Computed values

At the r2SCAN level, CsCl-type cobalt monoaluminide(100) surface (top layer half a plane of Al, then Co) shows a local magnetic moment of the topmost Co atoms of 1.08 Bohr magnetons. At the PBEsol level, FrIn2Cl3 (I4/mmm) shows a relative permittivity ε<sub>r</sub> (electronic contribution, averaged over directions) of 4.099 and a direction-averaged n(0) of 2.025. At the HSE06 level, BaCaZnBi<sub>2</sub> (Cmc2<sub>1</sub>, No. 36) shows a calculated bandgap of 0.36 eV. According to r²SCAN+rVV10, BaZrAs<sub>2</sub> (R3m, No. 160) has an occupation n_5p per Ba atom of 6.0, a centroid of the occupied Ba 5p PDOS (E<sub>F</sub> = 0) of -13.57 eV, an occupation n_4d per Zr atom of 2.7, an occupation n_4s per As atom of 1.7, a centroid of the occupied As 4s PDOS (E<sub>F</sub> = 0) of -10.19 eV and an occupation n_4p per As atom of 4.2. According to r2SCAN, Si<sub>2</sub>CGe(110) surface (Fmm2, No. 42) (6.5 Å film) has a surface ionization potential of 4.89 eV. According to r²SCAN+rVV10, the LuRh<sub>2</sub>(110)/GdAlO<sub>3</sub>(100) interface (remark: this method failed a lab check: work of separation) has an ideal work of separation of 2.18 J/m². At the r²SCAN+rVV10 with HSE06 band edges level, Li<sub>2</sub>O(111) covered by HoHg(111) (remark: this method failed a lab check: a barrier's change between two metals on one substrate; 4f levels left out) shows an E<sub>c</sub> − E<sub>F</sub> at the interface of 1.92 eV and an E<sub>F</sub> − E<sub>v</sub> at the interface of 4.75 eV. According to r²SCAN+rVV10, the Pd<sub>2</sub>Si(0001)/CeO<sub>2</sub>(111) interface (remark: this method failed a lab check: work of separation) has an ideal work of separation of 1.69 J/m². According to r2SCAN, TaNb<sub>14</sub>Pd (Cmmm, No. 65) has a reflectance at a wavelength of 450 nm of 55 %, a reflectance at a wavelength of 550 nm of 61 %, a reflectance at a wavelength of 633 nm of 66 % and a reflectance at a wavelength of 650 nm of 66 %. At the r2SCAN level, TaCuSi (Pnma, No. 62) shows an E<sub>form</sub> of -0.42 eV atom⁻¹. According to r2SCAN, CaFeRuGe2 (I-4m2) has an orbital-resolved DOS at E<sub>F</sub> for Ca 3d (eV⁻¹ per Ca atom) of 0.19, an orbital-resolved DOS at E<sub>F</sub> for Fe 3d (eV⁻¹ per Fe atom) of 0.58, an orbital-resolved DOS at E<sub>F</sub> for Ru 4d (eV⁻¹ per Ru atom) of 0.62, an orbital-resolved DOS at E<sub>F</sub> for Ge 4s (eV⁻¹ per Ge atom) of 0.025 and an orbital-resolved DOS at E<sub>F</sub> for Ge 4p (eV⁻¹ per Ge atom) of 0.16. At the r2SCAN level, MgMoO<sub>4</sub> (magnesium molybdate) (F-43m, No. 216) shows a modulus of rigidity of 11 GPa and a Young's modulus of 32 GPa.